First-principles data

Ti5C4O [R-3m] by DFT-r2SCAN => mean Bader charge (Ti) 1.78 e, mean Bader charge (C) -1.87 e, mean Bader charge (O) -1.46 e
ZnGeO3 [Pnma], at 600 K by DFT-r2SCAN => frequency below which heat is carried (50%) 81 cm-1, frequency below which heat is carried (90%) 341 cm-1
In3GaSbAs3 [Amm2], +1.2% biaxial strain in the (100) plane by DFT-PBEsol => volume 28.7 Å³ per atom
SbI3Br2Cl6 [P-1], pressurized to 4.5 GPa by HSE06+D3(BJ) => calculated smallest direct gap 1.982 eV
BaSrFeWO6 [Cm] by r²SCAN+U => volume 13.2 Å³ per atom
Rb2Cu(H2P2O7)2·2H2O [P-1] by DFT-r2SCAN => volume 12.2 Å³ per atom
Cu(001) on TaN-ended Ta2N(10−11) (ε-Fe2N structure) by r²SCAN+rVV10 => work of separation 2.63 J/m², work of adhesion (at most twice the metal's surface energy) 2.63 J/m², contact angle 73 degrees, spacing 1.87 Å
MgGeF6 [P-31c] by HSEsol => onset of strong absorption (10 per μm) 9.039 eV, reflectance at 589 nm 2.586 %, refractive index at 589 nm 1.383, extinction coefficient at 589 nm 0.000, refractive index at 193 nm 1.446, extinction coefficient at 193 nm 0.000
CrNbO4 [C2/m] by DFT-HSE06 => sizes of the largest moments within atomic spheres (Cr) 2.41 μB
Ba2ScMoO6 [I4/mmm] by DFT-HSE06 => calculated band gap 1.12 eV
KNpCl6 [R-3] by r²SCAN+rVV10 => energy above hull 9 meV/atom, cohesive energy 3.72 eV/atom, density 3.59 g/cm³, formation energy with spin-orbit coupling -2.019 eV/atom
Pt2ZnGe2 [P-3m1] by DFT-PBEsol => density of states within about 0.2 eV of the Fermi level 0.435 states/eV per atom
LaSc4 [I4/mmm], under uniaxial strain of -1.2% in the [001] direction by DFT (LDA) => volume 25.0 Å³ per atom
K4CaSi3O9 [Ama2] by DFT-r2SCAN => distance to the next valence band 0.00 eV
MgHg6Te7 [R3m], under uniaxial strain of +0.8% in the [0001] direction by DFT-PBEsol => lowest optical phonon at the zone centre (negative if imaginary) 12.95 cm⁻¹
In2Ga5As6Sb [R3m] by PET-OMat-S (machine-learned potential) => elastic constant C44 26.90 GPa, Poisson's ratio (Hill average) 0.258, Vickers hardness (empirical estimate) 4.575 GPa, longitudinal speed of sound in a polycrystal 4.237 km/s, transverse speed of sound in a polycrystal 2.420 km/s, elastic Debye temperature 269.0 K